First-principles data

Q: What does r2SCAN+rVV10 give for a-H26N32Si42 (mass density 2.024 g cm⁻³) (remark: a learned potential made the glass)?
A: The vibrational entropy at 300 K is 1.38 k_B per atom and the E_ZPE is 132 meV atom⁻¹.

Q: What does r²SCAN give for amorphous B40Mo34W16Ti10 (remark: a learned potential made the glass)?
A: The vibrational entropy at 300 K is 2.68 k_B per atom and the E_ZPE is 61.1 meV atom⁻¹.

Task: estimate the r2SCAN+rVV10 result for a-Al2O3–MgO–ZrO2 (46 mol% Al2O3, 30.7 mol% MgO, 23.4 mol% ZrO2) (remark: a learned potential made the glass).
Answer: vibrational entropy at 300 K 1.76 k_B per atom and E_ZPE 83.7 meV atom⁻¹

Task: estimate the r2SCAN+rVV10 result for a-HfO2–La2O3 (70.1 mol% HfO2, 29.9 mol% La2O3) (remark: a learned potential made the glass).
Answer: vibrational entropy at 300 K 2.80 k_B per atom and E_ZPE 58.8 meV atom⁻¹

Q: What does r2SCAN+rVV10 give for a-Ge48Si12Se40 (at.%) (remark: a learned potential made the glass)?
A: The vibrational entropy at 300 K is 4.35 k_B per atom and the E_ZPE is 32.0 meV atom⁻¹.

Task: estimate the r2SCAN+rVV10 result for amorphous As42Sb6Se52 (remark: a learned potential made the glass).
Answer: vibrational entropy at 300 K 5.06 k_B per atom and E_ZPE 25.7 meV atom⁻¹

Q: What does r2SCAN+rVV10 give for a-Al2O3–ZrO2 (69.5 mol% Al2O3, 30.5 mol% ZrO2) (remark: a learned potential made the glass)?
A: The vibrational entropy at 300 K is 1.67 k_B per atom and the E_ZPE is 86.7 meV atom⁻¹.

Q: What does r2SCAN+rVV10 give for amorphous Hf85Y15 oxide (remark: a learned potential made the glass)?
A: The vibrational entropy at 300 K is 2.48 k_B per atom and the E_ZPE is 66.2 meV atom⁻¹.

Task: estimate the r2SCAN+rVV10 result for a-Ge5Se95 (at.%) (remark: a learned potential made the glass).
Answer: vibrational entropy at 300 K 5.35 k_B per atom and E_ZPE 24.7 meV atom⁻¹

Q: What does r2SCAN+rVV10 give for a-Si0.56Al0.24B0.2O0.73N0.7 (remark: a learned potential made the glass)?
A: The vibrational entropy at 300 K is 1.41 k_B per atom and the E_ZPE is 110 meV atom⁻¹.

Task: estimate the r²SCAN result for Co67Fe11Ta10B12 amorphous alloy (at.%) (remark: a learned potential made the glass; some cells are partly ordered).
Answer: vibrational entropy at 300 K 3.42 k_B per atom and E_ZPE 42.2 meV atom⁻¹

Task: estimate the r2SCAN+rVV10 result for a-TiO2–Ta2O5 (94.2 mol% TiO2, 5.8 mol% Ta2O5) (remark: a learned potential made the glass).
Answer: vibrational entropy at 300 K 2.08 k_B per atom and E_ZPE 74.5 meV atom⁻¹

Task: estimate the r2SCAN+rVV10 result for a-Ge38As29Se33 (at.%) (remark: a learned potential made the glass).
Answer: vibrational entropy at 300 K 4.59 k_B per atom and E_ZPE 28.4 meV atom⁻¹

Task: estimate the r2SCAN+rVV10 result for a-Si74C20N6 (mass density 2.515 g cm⁻³) (remark: a learned potential made the glass).
Answer: vibrational entropy at 300 K 1.89 k_B per atom and E_ZPE 78.6 meV atom⁻¹

Task: estimate the r2SCAN+rVV10 result for amorphous Al65Hf35 oxide (remark: a learned potential made the glass).
Answer: vibrational entropy at 300 K 1.91 k_B per atom and E_ZPE 81.8 meV atom⁻¹

Task: estimate the r²SCAN result for amorphous Fe74P21Ga5 (remark: a learned potential made the glass).
Answer: vibrational entropy at 300 K 3.45 k_B per atom and E_ZPE 39.7 meV atom⁻¹

Task: estimate the r2SCAN+rVV10 result for a-ZrO2–TiO2 (77 mol% ZrO2, 23 mol% TiO2) (remark: a learned potential made the glass).
Answer: vibrational entropy at 300 K 2.16 k_B per atom and E_ZPE 70.4 meV atom⁻¹

Task: estimate the r2SCAN+rVV10 result for amorphous In20Ga8S66Se6 (remark: a learned potential made the glass).
Answer: vibrational entropy at 300 K 4.03 k_B per atom and E_ZPE 37.3 meV atom⁻¹

Task: estimate the r2SCAN+rVV10 result for a-ZrO2–Ta2O5–Nb2O5–GeO2 (48.3 mol% ZrO2, 19.3 mol% Ta2O5, 18.6 mol% Nb2O5, 13.8 mol% GeO2) (remark: a learned potential made the glass).
Answer: vibrational entropy at 300 K 2.32 k_B per atom and E_ZPE 71.6 meV atom⁻¹

Q: What does r2SCAN+rVV10 give for a-HfO2–SiO2 (62 mol% HfO2, 38 mol% SiO2) (remark: a learned potential made the glass)?
A: The vibrational entropy at 300 K is 2.16 k_B per atom and the E_ZPE is 81.5 meV atom⁻¹.

Task: estimate the r2SCAN+rVV10 result for a-BaO–SiO2–ZrO2–La2O3 (33 mol% BaO, 33 mol% SiO2, 24.2 mol% ZrO2, 9.9 mol% La2O3) (remark: a learned potential made the glass).
Answer: vibrational entropy at 300 K 2.67 k_B per atom and E_ZPE 69.9 meV atom⁻¹

Q: What does r2SCAN+rVV10 give for a-TiO2–Ta2O5–Lu2O3 (83.7 mol% TiO2, 12.2 mol% Ta2O5, 4.1 mol% Lu2O3) (remark: a learned potential made the glass)?
A: The vibrational entropy at 300 K is 2.18 k_B per atom and the E_ZPE is 73.4 meV atom⁻¹.

Q: What does r2SCAN+rVV10 give for a-As42Te39Se19 (at.%) (remark: a learned potential made the glass)?
A: The vibrational entropy at 300 K is 5.42 k_B per atom and the E_ZPE is 22.5 meV atom⁻¹.

Q: What does r2SCAN+rVV10 give for a-Ge44Te56 (at.%) (remark: a learned potential made the glass)?
A: The vibrational entropy at 300 K is 5.53 k_B per atom and the E_ZPE is 20.7 meV atom⁻¹.

Q: What does r2SCAN+rVV10 give for a-Ge17Te63Se20 (at.%) (remark: a learned potential made the glass)?
A: The vibrational entropy at 300 K is 5.71 k_B per atom and the E_ZPE is 20.7 meV atom⁻¹.

Task: estimate the r²SCAN result for a-Ta50B22N28 (at.%) (remark: a learned potential made the glass).
Answer: vibrational entropy at 300 K 2.74 k_B per atom and E_ZPE 63.9 meV atom⁻¹

Task: estimate the r2SCAN+rVV10 result for a-TiO2–HfO2–PbO (61 mol% TiO2, 31 mol% HfO2, 8 mol% PbO) (remark: a learned potential made the glass).
Answer: vibrational entropy at 300 K 2.30 k_B per atom and E_ZPE 70.6 meV atom⁻¹

Q: What does r2SCAN+rVV10 give for a-Ge19As27Te40Se14 (at.%) (remark: a learned potential made the glass)?
A: The vibrational entropy at 300 K is 5.27 k_B per atom and the E_ZPE is 23.6 meV atom⁻¹.

Task: estimate the r2SCAN+rVV10 result for a-GeO2–ZrO2–Nb2O5–SiO2 (48.4 mol% GeO2, 34.1 mol% ZrO2, 9.9 mol% Nb2O5, 7.7 mol% SiO2) (remark: a learned potential made the glass).
Answer: vibrational entropy at 300 K 2.24 k_B per atom and E_ZPE 76.2 meV atom⁻¹

Task: estimate the r2SCAN+rVV10 result for amorphous Hf59Si30Al11 oxide (remark: a learned potential made the glass).
Answer: vibrational entropy at 300 K 2.16 k_B per atom and E_ZPE 80.8 meV atom⁻¹

Q: What does r2SCAN+rVV10 give for a-Ta2O5–TiO2–BaO (60 mol% Ta2O5, 24 mol% TiO2, 16 mol% BaO) (remark: a learned potential made the glass)?
A: The vibrational entropy at 300 K is 2.50 k_B per atom and the E_ZPE is 70.4 meV atom⁻¹.

Task: estimate the r2SCAN+rVV10 result for a-O60B40 (remark: a learned potential made the glass).
Answer: vibrational entropy at 300 K 1.61 k_B per atom and E_ZPE 132 meV atom⁻¹